crystal; symmetry; case; functional; remark; result
MgHgSn2P4; I-4; C on P's site, in the growth that favours it most; r2SCAN+rVV10 with HSE06 band edges; -; "E_form at the VBM (q = 0) 3.40 eV; E_form at the VBM (q = -1) 3.44 eV"
monoclinic Ac3Si2S8I; C2/c, monoclinic; nitrogen substitutional on sulfur, 8f (0.15, 0.1, 0.85), growth conditions giving the lowest defect formation energy; r2SCAN+rVV10 with HSE06 band edges; further charges may be stable; "E_form at the VBM (q = 0) 2.94 eV; E_form at the VBM (q = -1) 3.75 eV"
LaSeF; P63/mmc; Mg on La's site, in the growth that favours it most; r2SCAN with HSE06 band edges; further charges may be stable; "E_form at the VBM (q = 0) 2.90 eV; E_form at the VBM (q = -1) 3.30 eV"
orthorhombic InAlN2; Pmc2_1, orthorhombic; antisite nitrogen on the indium sublattice, host decomposition products as atomic reservoirs; r2SCAN with HSE06 band edges; -; "E_form at the VBM (q = +2) 4.42 eV; E_form at the VBM (q = +1) 5.09 eV; E_form at the VBM (q = 0) 6.33 eV; E_form at the VBM (q = -1) 8.35 eV"
orthorhombic RbI3 (rubidium triiodide); Pnma, orthorhombic; hydrogen interstitial, growth conditions giving the lowest defect formation energy; r2SCAN+rVV10 with HSE06 band edges; -; "E_form at the VBM (q = +1) 0.35 eV; E_form at the VBM (q = 0) 1.43 eV; E_form at the VBM (q = -1) 2.63 eV"
orthorhombic BaSi6N8; Imm2, orthorhombic; hydrogen interstitial, growth conditions giving the lowest defect formation energy; r2SCAN with HSE06 band edges; further charges may be stable; "E_form at the VBM (q = +1) -1.46 eV; E_form at the VBM (q = -1) 4.63 eV"
1T-platinum disulphide; -; phosphorus substitutional on sulfur, growth conditions giving the lowest defect formation energy; r2SCAN+rVV10 with HSE06 band edges; -; "E_form at the VBM (q = 0) 1.52 eV; E_form at the VBM (q = -1) 1.80 eV"
Cu2CdGeTe2S2; C2; F on S's site, in the growth that favours it most; r2SCAN with HSE06 band edges; -; "E_form at the VBM (q = +1) 0.69 eV; E_form at the VBM (q = -1) 1.95 eV"